Simulation summary

La2VRuO6 (space group P4/mmm) was studied in PET-OMat-S (machine-learned potential) (remark: not the ground state), where its unit-cell volume (10 atoms) equals 124.8 Å³ and its volume per atom equals 12.48 Å³.
orthorhombic HfSi3C2Ge2 (space group Cmm2) was studied in PET-MAD-S 1.6 (machine-learned potential), where its unit-cell volume equals 256.6 Å³ and its number of atoms in the cell equals 16.
Within r²SCAN, tetragonal Cu4In3AuSn4 intermetallic (space group I-42m) is found to have a unit-cell volume (24 atoms) of 498.2 Å³.
NaReO4 (space group I41/a) was studied in SevenNet-l3i5 (machine-learned potential), where its unit-cell volume equals 357.5 Å³ and its number of atoms in the cell equals 24.
Within r2SCAN+U, monoclinic sodium thallium cerium bromide (NaTl2CeBr6) (space group P21/c) is found to have a unit-cell volume (Z = 2) of 694.0 Å³.
cubic NbNi3 intermetallic (space group Pm-3m) was studied in PBEsol, where its unit-cell volume (4 atoms) equals 48.04 Å³.
Within AM05, tetragonal TiNbMoZn intermetallic (space group P4mm) is found to have a unit-cell volume of 62.25 Å³ and a number of atoms in the cell of 4.
Within r²SCAN, hexagonal Sr2IrAl3 intermetallic (space group P63/mmc) is found to have a unit-cell volume of 262.2 Å³ and a number of atoms in the cell of 12.
Within MACE-MPA-0 (machine-learned potential), trirutile VTa2O6 (remark: not the ground state) is found to have a unit-cell volume of 216.4 Å³, a number of atoms in the cell of 18 and a volume per atom of 12.02 Å³.
tetragonal LiBSiS4 (space group I-4) was studied in PBEsol, where its unit-cell volume (14 atoms) equals 251.7 Å³.
Within r2SCAN+D3(BJ), cubic Ge5C3 (space group P-43m) is found to have a unit-cell volume (Z = 1) of 114.9 Å³.
cubic AlAg3 intermetallic (space group Pm-3m) was studied in PET-OMAD-S (machine-learned potential), where its unit-cell volume equals 64.85 Å³ and its number of atoms in the cell equals 4.
Within PBEsol, monoclinic TaNb2V2 intermetallic (space group Cm) is found to have a unit-cell volume (Z = 2) of 158.0 Å³.
K2SBr3Cl3 (space group Fmm2) was studied in HSE06, where its unit-cell volume equals 1054 Å³ and its number of formula units Z equals 4.
HfZr2N3 (space group P21/m) was studied in MACE-MPA-0 (machine-learned potential), where its unit-cell volume (Z = 2) equals 144.6 Å³.
cubic Li2PdAl intermetallic (space group F-43m) was studied in LDA, where its unit-cell volume equals 213.8 Å³ and its number of formula units Z equals 4.
Within r²SCAN, tetragonal mercury zinc beryllium telluride (HgZnBe2Te4) (space group I-4) is found to have a unit-cell volume of 429.0 Å³, a number of atoms in the cell of 16 and a volume per atom of 26.81 Å³.
monoclinic AgSb2Se3Cl (space group C2/m) was studied in r2SCAN+rVV10, where its unit-cell volume equals 744.2 Å³ and its number of formula units Z equals 4.
Within r²SCAN, hexagonal calcium silver arsenide (CaAgAs) (space group P63/mmc) is found to have a unit-cell volume (6 atoms) of 134.3 Å³ and a volume per atom of 22.38 Å³.
Within MEAM (force field), hexagonal aluminum nitride (AlN) (space group P63/mmc) is found to have a unit-cell volume of 35.83 Å³ and a number of atoms in the cell of 4.
cubic zinc cadmium aluminum oxide (ZnCdAl4O8) (space group F-43m) was studied in AM05, where its unit-cell volume equals 567.5 Å³ and its number of formula units Z equals 4.
orthorhombic PtSiSb (space group Pbca) was studied in r²SCAN, where its unit-cell volume (24 atoms) equals 468.5 Å³.
monoclinic sodium hafnium oxide (NaHf3O6) (space group Cm) was studied in PBEsol, where its unit-cell volume equals 245.9 Å³, its number of formula units Z equals 2 and its volume per atom equals 12.30 Å³.
Bi2Ga4O9 (space group Pbam) was studied in vdW-DF3-opt2, where its unit-cell volume (Z = 2) equals 396.6 Å³.
Within PET-OMat-S (machine-learned potential), monoclinic Pt4GeSi3 (space group Pm) is found to have a unit-cell volume (8 atoms) of 125.6 Å³.
Within r²SCAN, orthorhombic CaIrGa3Al intermetallic (space group Pmma) is found to have a unit-cell volume (Z = 2) of 218.0 Å³.
Within r²SCAN, monoclinic SnHgAg2OTe3 (space group Cm) is found to have a unit-cell volume of 455.5 Å³, a number of formula units Z of 2 and a volume per atom of 28.47 Å³.
Mg4Ge (space group P4/nmm) was studied in vdW-DF-cx, where its unit-cell volume (Z = 2) equals 225.1 Å³.
orthorhombic AlCu intermetallic (space group Pmmn) was studied in PET-MAD-S 1.6 (machine-learned potential), where its unit-cell volume equals 53.15 Å³ and its number of atoms in the cell equals 4.
Within GFN1-xTB (tight binding), rhombohedral AlB6As7 (space group R3) is found to have a unit-cell volume (hexagonal axes, Z = 3) of 592.1 Å³.
HgBe4Te5 (space group I-4) was studied in r2SCAN+rVV10, where its unit-cell volume (20 atoms) equals 490.2 Å³.
Within PBE, high-temperature clinoenstatite (MgSiO3) (space group C2/c) is found to have a unit-cell volume of 445.4 Å³ and a number of atoms in the cell of 40.